Task: estimate the HSE06 + spin-orbit coupling result for p-type transport in chromium dinitride in P-6m2, No. 187.
Answer: highest power factor normalised by the relaxation time at 300 K with a Seebeck coefficient of magnitude no less than 100 microvolts per K 4.2 ×10¹⁰ W/(m K² s) and highest power factor normalised by the relaxation time at 900 K with a Seebeck coefficient of magnitude no less than 100 microvolts per K 28 ×10¹⁰ W/(m K² s)

Task: estimate the r²SCAN result for Pd₁₄InGa in P4/mmm, No. 123.
Answer: Ga 4s electron count per atom (filled states) 1.2, normalized first moment of the occupied Ga 4s projected density of states about E_F -6.85 eV, Ga 4p electron count per atom (filled states) 2.0 and normalized first moment of the occupied Ga 4p projected density of states about E_F -3.85 eV

Q: What does r2SCAN+rVV10 give for 1T-NiTe2 in P-3m1?
A: The position of the reflectivity dip is 400 nm and the reflectivity at the bottom of the spectral dip is 46 %.

Task: estimate the r2SCAN+U+rVV10 result for InCrF3 in P-1.
Answer: mean atomic volume 15 Å³ per atom

Q: What does MACE-MPA-0 (machine-learned potential) give for FeSi2 in Fm-3m (-0.5% biaxial strain in the (111) plane)?
A: The lowest q = 0 optical phonon frequency ν_opt (minus sign if imaginary) is 264.7 1/cm.

Task: estimate the r²SCAN result for Nb4NiGe in P4/mcc.
Answer: Nb 4d projected DOS at the Fermi level (states/eV per Nb atom) 1.04, Ni 3d projected DOS at the Fermi level (states/eV per Ni atom) 0.58, Ge 4s projected DOS at the Fermi level (states/eV per Ge atom) 0.013 and Ge 4p projected DOS at the Fermi level (states/eV per Ge atom) 0.054

Task: estimate the r²SCAN result for Ru-99 Moessbauer spectrometry of Y₃Ru₂Pt in P4/mmm, No. 123.
Answer: isomer shift (IS) at the Ru site relative to Ru metal -0.20 mm/s, signed quadrupole coupling constant (QCC) of Ru 0.07 mm/s, zz component of the Ru electric-field-gradient tensor in its principal axis system 0.95 ×10²¹ V/m² and quadrupole asymmetry parameter for ruthenium 0.00

Q: What does r2SCAN with HSE06 band edges give for a fluorine self-interstitial in yttrium oxyfluoride in P2₁/c, No. 14 (remark: further charges may be stable)?
A: The E_ZPL (electron capture, initial charge 0) is 5.31 eV, the Franck–Condon shift for electron capture at charge 0 is 1.26 eV, the ⟨ħω⟩ (e⁻ capture, initial q = 0) is 50 meV, the S (Huang–Rhys, lower bound) for e⁻ capture at q = 0 is 25.1, the classical electron capture barrier ΔE_b (initial charge 0) is 3.24 eV and the free-to-bound emission peak (radiative electron capture, initial q = 0) is 4.05 eV.

Q: What does r2SCAN+D3(BJ) give for C₈H₁₈N₂Te₄ in C2/m, No. 12 ((100) plane strained biaxially by +1.5%)?
A: The CBM effective mass is 1.26 m_0.

Q: What does r2SCAN+rVV10 give for HfSiO₄(100) with a BAs(111)B overlayer?
A: The ideal work of separation is 0.903 J/m2, the minimum atom–atom distance between film and substrate is 1.35 Å and the interface dipole potential step ΔV is 1.19 eV.

Task: estimate the r2SCAN+rVV10 result for Sr₂AuAs₂ in C2/m, No. 12.
Answer: average net Bader charge per Sr atom 1.42 e, average net Bader charge per Au atom -0.73 e and average net Bader charge per As atom -1.06 e

Q: What does r²SCAN give for HfMnZn₂ in P6₃mc, No. 186?
A: The ΔE_f is -0.2 eV per atom.

Q: What does GGA-PBEsol give for YInSe2 in R3m (remark: doubtful: it relaxed to a cell whose proportions differ from the given one's by over 8%)?
A: The lowest q = 0 optical phonon frequency ν_opt (minus sign if imaginary) is 48.63 1/cm.

Task: estimate the PET-OMat-S (machine-learned potential) result for Cu₃GeN in Pm-3m, No. 221.
Answer: polycrystalline longitudinal sound velocity 4.606 km s⁻¹, transverse wave speed c_T in a polycrystalline solid 1.776 km s⁻¹ and Debye temperature from elastic constants 257.3 K

Q: What does r2SCAN+rVV10 give for P₃N₃Br₃F₃ in Cmc2₁, No. 36?
A: The elastic modulus c44 is 3.4 GPa, the elastic modulus c55 is 8.5 GPa and the elastic modulus c66 is 10.2 GPa.

Q: What does r²SCAN give for TmYBi₂ in P-3m1, No. 164 (remark: 4f moments left out)?
A: The net magnetization is 0.0 μB per atom.